Simulation summary

We ran r²SCAN+rVV10 with HSE06 band edges on Mo0.5W0.5Se2 on PtS2 (remark: this method failed a lab check: barrier for holes) and found that its hole barrier from the lower sheet into the upper is -1.381 eV.
We ran r²SCAN+rVV10 with HSE06 band edges on 1L-MoSe2/1L-GaTe (remark: this method failed a lab check: barrier for holes) and found that its hole barrier from the lower sheet into the upper is -0.0548 eV.
When 1L-WSeTe/1L-WTeSe is calculated with r²SCAN+rVV10 with HSE06 band edges (remark: this method failed a lab check: barrier for holes), the hole barrier from the lower sheet into the upper is -0.677 eV.
When 1L-GeS/1L-BiOI is calculated with r²SCAN+rVV10 with HSE06 band edges (remark: this method failed a lab check: barrier for holes), the hole barrier from the lower sheet into the upper is -1.308 eV.
When MoSeTe on In2Se3-oct is calculated with r²SCAN+rVV10 with HSE06 band edges (remark: unreliable, as it has next to no gap; this method failed a lab check: barrier for holes), the hole barrier from the lower sheet into the upper is -1.384 eV.
When 1L-GaS/1L-HfSSe is calculated with r²SCAN+rVV10 with HSE06 band edges (remark: this method failed a lab check: barrier for holes), the hole barrier from the lower sheet into the upper is 0.635 eV.
When 1L-SnS2/1L-TeO2 is calculated with r²SCAN+rVV10 with HSE06 band edges (remark: this method failed a lab check: barrier for holes), the hole barrier from the lower sheet into the upper is 0.753 eV.
When PtSe2 on antimonene is calculated with r²SCAN+rVV10 with HSE06 band edges (remark: this method failed a lab check: barrier for holes), the hole barrier from the lower sheet into the upper is 0.855 eV.
When ZrS2 on phosphorene is calculated with r²SCAN+rVV10 with HSE06 band edges (remark: unreliable, as it has next to no gap; this method failed a lab check: barrier for holes), the hole barrier from the lower sheet into the upper is 1.49 eV.
When 1L-CaFI/1L-MoSTe is calculated with r²SCAN+rVV10 with HSE06 band edges (remark: this method failed a lab check: barrier for holes), the hole barrier from the lower sheet into the upper is 2.31 eV.
We ran r²SCAN+rVV10 with HSE06 band edges on 1L-Mo0.75W0.25Te2/1L-PbI2 (remark: this method failed a lab check: barrier for holes) and found that its hole barrier from the lower sheet into the upper is -1.79 eV.
When 1L-Mo0.75W0.25S2/1L-MoSe2 is calculated with r²SCAN+rVV10 with HSE06 band edges (remark: this method failed a lab check: barrier for holes), the hole barrier from the lower sheet into the upper is 0.541 eV.
When 1L-SnSe2/1L-MoS2 is calculated with r²SCAN+rVV10 with HSE06 band edges (remark: this method failed a lab check: barrier for holes), the hole barrier from the lower sheet into the upper is 0.271 eV.
We ran r²SCAN+rVV10 with HSE06 band edges on 1L-TeO2/1L-ZrNI (remark: this method failed a lab check: barrier for holes) and found that its hole barrier from the lower sheet into the upper is 1.259 eV.
We ran r²SCAN+rVV10 with HSE06 band edges on 1L-BiBrTe/1L-GaS (remark: this method failed a lab check: barrier for holes) and found that its hole barrier from the lower sheet into the upper is -0.903 eV.